First-principles data

* tetragonal RuMoNb6(100) surface (I4/mmm), thickness t = 4.5 Å: HSE06 (remark: doubtful: it includes the strain energy of another functional's geometry) surface energy 2.64 J/m2